Simulation summary

- B7N2P5 (I-4m2, tetragonal): HSE06 calculated VBM–CBM gap 1.38 eV
- ordered CdSiP0.5Sb0.5As (C2, monoclinic): HSE06 calculated VBM–CBM gap 1.28 eV
- TiVMo2N2 (Amm2): PBEsol calculated VBM–CBM gap 0.00 eV
- ordered In0.25Ga0.375Al0.375As (P3m1, trigonal), P3m1-ordered, unlike-pair fraction 30%: HSE06 calculated VBM–CBM gap 0.95 eV
- BaPt2BAs (I4mm, tetragonal): HSEsol calculated VBM–CBM gap 0.00 eV
- Y6NiBr10 (P-1): HSE06 calculated VBM–CBM gap 0.85 eV
- CsTmZnTe3 (Cmcm): HSE06, corrected for spin-orbit coupling (remark: 4f levels left out) calculated VBM–CBM gap 1.91 eV
- Sc2GeSb (R-3m, rhombohedral), in the Sc2SnSb lattice: HSE06 calculated VBM–CBM gap 0.00 eV